First-principles data

| Crystal | Symmetry | Method | Isochoric heat capacity (50 K) [J/(mol K)] | Isochoric heat capacity (100 K) [J/(mol K)] | Isochoric heat capacity (200 K) [J/(mol K)] | Isochoric heat capacity (298 K) [J/(mol K)] | Isochoric heat capacity (600 K) [J/(mol K)] | Isochoric heat capacity (1000 K) [J/(mol K)] | expt. |
|---|---|---|---|---|---|---|---|---|---|
| Ba₃FeRu₂O₉ | P6₃/mmc, #194 | r2SCAN+U | 60 | 146 | 256 | 308 | 354 | 368 | - |
| PdBi | P6₃/mmc, #194 | r²SCAN | 28.6 | 42.4 | 47.8 | 49.0 | 49.6 | 49.8 | - |
| Ca3SnSe4 | P4/mmm | r2SCAN+rVV10 | 75.2 | 144.8 | 183.2 | 192.0 | 197.6 | 199.2 | - |
| B20 manganese silicide (MnSi) | - | r²SCAN | 3.8 | 18.2 | 36.2 | 42.8 | 48.0 | 49.2 | heat capacity = 10.99 cal/(mol K) (293 K) |
| Cs₄Cu₃F₁₀ | C2, #5 | r²SCAN | 141 | 250 | 348 | 384 | 413 | 420 | - |
| VCl5 | P-1 | r2SCAN+rVV10 | 45.0 | 85.8 | 123.0 | 136.2 | 145.8 | 148.2 | - |
| K4PtAs2 | R-3m | r2SCAN+rVV10 | 94.5 | 142.1 | 164.5 | 170.1 | 173.6 | 174.3 | - |
| Ag₇In | Fm-3m, #225 | r²SCAN | 104.8 | 165.6 | 190.4 | 195.2 | 198.4 | 199.2 | - |
| BaMnAlF7 | C2/c | r2SCAN+U | 45 | 102 | 175 | 207 | 237 | 245 | - |
| Rb₃BiO₃ | P2₁3, #198 | r²SCAN | 73.5 | 114.8 | 145.6 | 158.2 | 169.4 | 172.9 | - |
| pyrite-type magnesium dioxide (MgO2) | - | r²SCAN | 2.1 | 13.5 | 39.3 | 53.1 | 67.8 | 72.0 | - |
| SrAuF₄ | I4/mcm, #140 | r²SCAN | 37.8 | 81.0 | 120.6 | 135.0 | 145.8 | 148.2 | - |
| double perovskite La₂ZnPtO₆ | - | r²SCAN | 40 | 98 | 170 | 204 | 236 | 244 | - |
| K2TiF5 | Pnma | r2SCAN+U | 48.8 | 104.8 | 155.2 | 175.2 | 192.8 | 196.8 | - |
| kurgantaite (SrCaB₅O₉Cl·H₂O) | - | r²SCAN | 44 | 110 | 204 | 274 | 392 | 446 | - |
| perovskite rubidium trifluoromanganate (RbMnF3) | - | r2SCAN+U | 33.5 | 71.5 | 103.5 | 114.0 | 122.0 | 123.5 | - |
| YAg₃P₂S₈ | C2/c, #15 | r²SCAN | 108 | 192 | 274 | 308 | 337 | 344 | - |
| Lu2MnS4 | Fd-3m | r²SCAN | 44.1 | 98.7 | 147.0 | 161.0 | 170.8 | 173.6 | - |
| fluorite-type cobalt disilicide (CoSi2) | - | r²SCAN | 5.4 | 23.4 | 51.9 | 63.0 | 71.7 | 73.5 | heat capacity = 65.47 J/(mol K) (298.15 K) |
| PbFeO(BO₃) | Pnma, #62 | r2SCAN+U | 25.2 | 55.3 | 97.3 | 121.8 | 154.0 | 165.9 | - |
| CsCl-type nickel monosilicide (NiSi) | - | r²SCAN | 10.8 | 26.0 | 40.6 | 45.2 | 48.6 | 49.4 | NiSi (Pnma): heat capacity = 45.63 J/(mol K) (293 K) |
| K6MnSe4 | P63mc | r2SCAN+rVV10 | 126 | 216 | 257 | 266 | 273 | 274 | - |
| Ni₂VGa | Fm-3m, #225 | r²SCAN | 28.4 | 62.4 | 87.2 | 93.6 | 98.4 | 99.2 | - |
| Mg₂OSe | Pmmn, #59 | r²SCAN | 14.0 | 40.0 | 71.2 | 84.0 | 95.2 | 98.0 | - |
| 6H-A Ba₃NiSb₂O₉ | - | r2SCAN+U | 70 | 158 | 256 | 304 | 352 | 366 | - |
| Ga₃AsSe₃ | Cm, #8 | r2SCAN+rVV10 | 56.0 | 109.9 | 151.9 | 163.8 | 171.5 | 173.6 | - |
| In₃Se₄ | R-3m, #166 | r2SCAN+rVV10 | 79.1 | 134.4 | 162.4 | 168.7 | 172.9 | 174.3 | - |
| PdNF | P-1 | r2SCAN+rVV10 | 15.0 | 31.8 | 51.9 | 60.3 | 68.4 | 71.4 | - |
| germanium(II) telluride (GeTe) | Pnma, #62 | r2SCAN+rVV10 | 24.6 | 39.4 | 46.8 | 48.4 | 49.6 | 49.8 | GeTe (R3m): heat capacity = 51.88 J/(mol K) (298 K) |
| Ca₄AsNTe | Cmcm, #63 | r2SCAN+rVV10 | 51.8 | 104.3 | 145.6 | 159.6 | 170.8 | 172.9 | - |
| Ta₄CoP | P4/mcc, #124 | r²SCAN | 39.6 | 90.0 | 127.8 | 138.6 | 147.0 | 148.8 | - |
| SrCo2Al9 | P6/mmm | r²SCAN | 40 | 127 | 228 | 263 | 289 | 295 | - |